Calculated properties

1. Sn(S0.628O0.372)2 (P-3m1, #164), disordered solid solution: r2SCAN+rVV10 (remark: The cell didn't keep the structure that is given, since its atoms lie 0.36 Å (rms) from their sites, so its values are those of a distorted form) mixing enthalpy ΔH_mix 52.1 meV/atom, symmetric Margules parameter W 0.335 eV per shared site, crystallographic density D_x 4.51 g/cm^3, volume in excess of the Vegard's law prediction 10.6 %
2. Mo0.744Sn0.256S2 (R3m, #160), disordered solid solution: r2SCAN+rVV10 (remark: The semilocal gap was 0.12 eV narrower at other k-points than at the end members' valleys, so the gap is too wide by about that) mixing enthalpy ΔH_mix 141.0 meV/atom, symmetric Margules parameter W 2.218 eV per shared site, crystallographic density D_x 4.74 g/cm^3, volume in excess of the Vegard's law prediction 1.2 %
3. BaIr0.25Rh0.75In2 (Cmcm, #63), disordered solid solution: DFT-r2SCAN mixing enthalpy ΔH_mix 1.2 meV/atom, symmetric Margules parameter W 0.026 eV per shared site, crystallographic density D_x 7.79 g/cm^3, volume in excess of the Vegard's law prediction 0.1 %
4. Pb0.255Ca0.745S (Fm-3m, #225), disordered solid solution: r2SCAN+rVV10 mixing enthalpy ΔH_mix 16.0 meV/atom, symmetric Margules parameter W 0.169 eV per shared site, crystallographic density D_x 4.00 g/cm^3, volume in excess of the Vegard's law prediction 0.6 %
5. Mg0.9Zn0.1SiAs2 (I-42d), random alloy: DFT-r2SCAN mixing enthalpy ΔH_mix 3.5 meV/atom, symmetric Margules parameter W 0.155 eV per shared site, crystallographic density D_x 3.69 g/cm^3, volume in excess of the Vegard's law prediction 0.0 %
6. Y0.75La2.25Ru (Pnma, #62), disordered solid solution: DFT-r2SCAN mixing enthalpy ΔH_mix 6.0 meV/atom, symmetric Margules parameter W 0.043 eV per shared site, crystallographic density D_x 6.58 g/cm^3, volume in excess of the Vegard's law prediction 0.8 %